With r²SCAN, we obtain for Sr3In8Ge3 (Immm) a mean Bader effective charge Q_B of Sr of 1.36 e, a mean Bader effective charge Q_B of In of -0.29 e and a mean Bader effective charge Q_B of Ge of -0.60 e.

Calculations on Sc4PtCu3 (R-3m) with r²SCAN yield a mean Bader effective charge Q_B of Sc of 1.55 e, a mean Bader effective charge Q_B of Pt of -2.30 e and a mean Bader effective charge Q_B of Cu of -1.30 e.

With r²SCAN, we obtain for dibismuth trisulfate (R-3) a mean Bader effective charge Q_B of Bi of 2.24 e, a mean Bader effective charge Q_B of S of 4.10 e and a mean Bader effective charge Q_B of O of -1.40 e.

Calculations on LiY(CN2)2 (Pbcn) with r²SCAN yield a mean Bader effective charge Q_B of Li of 0.92 e, a mean Bader effective charge Q_B of Y of 2.23 e, a mean Bader effective charge Q_B of C of 1.78 e and a mean Bader effective charge Q_B of N of -1.68 e.